{"formula": "KCa(CO3)F", "sg": "P-6m2", "case": "holes", "xc": "r2SCAN + SOC", "Seebeck coefficient at 600 K and a carrier concentration of 1e+18 cm⁻³ [μV/K]": 705, "Seebeck coefficient at 600 K and a carrier concentration of 1e+19 cm⁻³ [μV/K]": 506, "Seebeck coefficient at 600 K and a carrier concentration of 1e+20 cm⁻³ [μV/K]": 308, "Seebeck coefficient at 600 K and a carrier concentration of 1e+21 cm⁻³ [μV/K]": 115}
{"formula": "h-yttrium indate", "case": "positive charge carriers (holes)", "xc": "HSE06 + SOC", "Seebeck coefficient at 600 K and a carrier concentration of 1e+18 cm⁻³ [μV/K]": 804, "Seebeck coefficient at 600 K and a carrier concentration of 1e+19 cm⁻³ [μV/K]": 606, "Seebeck coefficient at 600 K and a carrier concentration of 1e+20 cm⁻³ [μV/K]": 408, "Seebeck coefficient at 600 K and a carrier concentration of 1e+21 cm⁻³ [μV/K]": 212}
{"formula": "K3HoV2O8", "sg": "P-3m1", "case": "electrons", "xc": "r2SCAN + SOC", "Seebeck coefficient at 600 K and a carrier concentration of 1e+18 cm⁻³ [μV/K]": -716, "Seebeck coefficient at 600 K and a carrier concentration of 1e+19 cm⁻³ [μV/K]": -518, "Seebeck coefficient at 600 K and a carrier concentration of 1e+20 cm⁻³ [μV/K]": -323, "Seebeck coefficient at 600 K and a carrier concentration of 1e+21 cm⁻³ [μV/K]": -147}
{"formula": "hexagonal diyttrium dioxide sulfide", "case": "electrons in the conduction band", "xc": "HSE06 + SOC", "Seebeck coefficient at 600 K and a carrier concentration of 1e+18 cm⁻³ [μV/K]": -596, "Seebeck coefficient at 600 K and a carrier concentration of 1e+19 cm⁻³ [μV/K]": -399, "Seebeck coefficient at 600 K and a carrier concentration of 1e+20 cm⁻³ [μV/K]": -211, "Seebeck coefficient at 600 K and a carrier concentration of 1e+21 cm⁻³ [μV/K]": -80}
{"formula": "Ta2Ni3S8", "sg": "Pbam", "case": "electrons in the conduction band", "xc": "HSE06 + SOC", "Seebeck coefficient at 600 K and a carrier concentration of 1e+18 cm⁻³ [μV/K]": -637, "Seebeck coefficient at 600 K and a carrier concentration of 1e+19 cm⁻³ [μV/K]": -440, "Seebeck coefficient at 600 K and a carrier concentration of 1e+20 cm⁻³ [μV/K]": -246, "Seebeck coefficient at 600 K and a carrier concentration of 1e+21 cm⁻³ [μV/K]": -69}
{"formula": "CaHgSn", "sg": "P63mc", "case": "electrons in the conduction band", "xc": "HSE06 + SOC", "Seebeck coefficient at 600 K and a carrier concentration of 1e+18 cm⁻³ [μV/K]": -50, "Seebeck coefficient at 600 K and a carrier concentration of 1e+19 cm⁻³ [μV/K]": -51, "Seebeck coefficient at 600 K and a carrier concentration of 1e+20 cm⁻³ [μV/K]": -60, "Seebeck coefficient at 600 K and a carrier concentration of 1e+21 cm⁻³ [μV/K]": -64}
{"formula": "Ag2HgGeS4", "sg": "I-42m", "case": "electrons in the conduction band", "xc": "r2SCAN + SOC", "remark": "The undoped crystal's own electrons and holes change the coefficient by 10 μV/K or more up to 10¹⁸ per cm³ at 900 K, and the second set's often at heavier doping and lower temperature too. Those values hang on the gap, and on giving electrons and holes the same relaxation time. r2SCAN usually makes a gap too narrow. HSE06 gives these bands a gap of 1.22 eV", "Seebeck coefficient at 600 K and a carrier concentration of 1e+18 cm⁻³ [μV/K]": -317, "Seebeck coefficient at 600 K and a carrier concentration of 1e+19 cm⁻³ [μV/K]": -150, "Seebeck coefficient at 600 K and a carrier concentration of 1e+20 cm⁻³ [μV/K]": -53}
{"formula": "Zn2SnO4 (dizinc stannate)", "sg": "Cmmm", "case": "positive charge carriers (holes)", "xc": "r2SCAN + SOC", "remark": "The undoped crystal's own electrons and holes change the coefficient by 10 μV/K or more up to 10¹⁸ per cm³ at 900 K, and the second set's often at heavier doping and lower temperature too. Those values hang on the gap, and on giving electrons and holes the same relaxation time. r2SCAN usually makes a gap too narrow. HSE06 gives these bands a gap of 2.49 eV", "Seebeck coefficient at 600 K and a carrier concentration of 1e+18 cm⁻³ [μV/K]": 808, "Seebeck coefficient at 600 K and a carrier concentration of 1e+19 cm⁻³ [μV/K]": 609, "Seebeck coefficient at 600 K and a carrier concentration of 1e+20 cm⁻³ [μV/K]": 411, "Seebeck coefficient at 600 K and a carrier concentration of 1e+21 cm⁻³ [μV/K]": 213}
{"formula": "Pb2Sb2O7 (lead pyroantimonate)", "sg": "Ima2", "case": "positive charge carriers (holes)", "xc": "r2SCAN + SOC", "Seebeck coefficient at 600 K and a carrier concentration of 1e+18 cm⁻³ [μV/K]": 778, "Seebeck coefficient at 600 K and a carrier concentration of 1e+19 cm⁻³ [μV/K]": 580, "Seebeck coefficient at 600 K and a carrier concentration of 1e+20 cm⁻³ [μV/K]": 382, "Seebeck coefficient at 600 K and a carrier concentration of 1e+21 cm⁻³ [μV/K]": 186}
{"formula": "CdSnAsP", "sg": "I212121", "case": "positive charge carriers (holes)", "xc": "r2SCAN + SOC", "remark": "The undoped crystal's own electrons and holes change the coefficient by 10 μV/K or more up to 10¹⁸ per cm³ at 600 K and up to 10¹⁹ at 900 K, and the second set's often at heavier doping and lower temperature too. Those values, of which some even have their sign reversed, hang on the gap, and on giving electrons and holes the same relaxation time. r2SCAN usually makes a gap too narrow. HSE06 gives these bands a gap of 0.75 eV", "Seebeck coefficient at 600 K and a carrier concentration of 1e+18 cm⁻³ [μV/K]": 437, "Seebeck coefficient at 600 K and a carrier concentration of 1e+19 cm⁻³ [μV/K]": 380, "Seebeck coefficient at 600 K and a carrier concentration of 1e+20 cm⁻³ [μV/K]": 208, "Seebeck coefficient at 600 K and a carrier concentration of 1e+21 cm⁻³ [μV/K]": 86}
{"formula": "CoO2H (cobalt(III) oxyhydroxide)", "sg": "R-3m", "case": "positive charge carriers (holes)", "xc": "r2SCAN+U + SOC", "Seebeck coefficient at 600 K and a carrier concentration of 1e+18 cm⁻³ [μV/K]": 814, "Seebeck coefficient at 600 K and a carrier concentration of 1e+19 cm⁻³ [μV/K]": 616, "Seebeck coefficient at 600 K and a carrier concentration of 1e+20 cm⁻³ [μV/K]": 418, "Seebeck coefficient at 600 K and a carrier concentration of 1e+21 cm⁻³ [μV/K]": 221}
{"formula": "RbSb2Se4", "sg": "P-1", "case": "electrons", "xc": "r2SCAN + SOC", "remark": "The undoped crystal's own electrons and holes change the coefficient by 10 μV/K or more up to 10¹⁸ per cm³ at 900 K, and the second set's often at heavier doping and lower temperature too. Those values hang on the gap, and on giving electrons and holes the same relaxation time. r2SCAN usually makes a gap too narrow. HSE06 gives these bands a gap of 1.56 eV", "Seebeck coefficient at 600 K and a carrier concentration of 1e+18 cm⁻³ [μV/K]": -641, "Seebeck coefficient at 600 K and a carrier concentration of 1e+19 cm⁻³ [μV/K]": -443, "Seebeck coefficient at 600 K and a carrier concentration of 1e+20 cm⁻³ [μV/K]": -250, "Seebeck coefficient at 600 K and a carrier concentration of 1e+21 cm⁻³ [μV/K]": -94}